Computed values

NaAuSe (space group Pnma)
functional: r2SCAN+rVV10
remark: without LO-TO splitting
ω_max(Γ): 237 cm-1

AlTaO4 (space group Cm), on the lattice of VTaO4
functional: PBE+U
remark: doubtful
harmonic mean of the directional hole effective masses: 1.226 mₑ

Ta3W2NiSi3 (space group Amm2)
functional: PBE
formation energy: -0.49 eV atom⁻¹

BaMgIn₃ (space group I4̄m2)
functional: r2SCAN+rVV10
theoretical density: 5.80 g/cm³
decomposition energy (negative if stable): -14 meV per atom
cohesive energy per atom: 2.90 eV atom⁻¹
density of states at the Fermi level: 0.31 per eV per atom